Computed values

[DFT (r2SCAN)] amorphous Ta58Hf26Zn9Nb7 oxide (remark: a learned potential made the glass): static relative permittivity εr = 19.594
[r2SCAN+rVV10] Br5IRb2Ti [I4mm, no. 107]: ΔE_hull = 6 meV/atom, crystal binding energy relative to isolated atoms = 3.34 eV atom⁻¹, volumetric mass density = 4.18 g/cc, formation enthalpy with spin-orbit coupling = -1.623 eV atom⁻¹